First-principles data

crystal & space group & theory & result \\
\hline
tetragonal CoFe4SiB2 & I4/mcm & r²SCAN & unit cell volume (32 atoms) 309.8 Å³ \\
monoclinic SnGeSSe & Pm & r2SCAN+rVV10 & unit cell volume 386.9 Å³; number of formula units Z 4 \\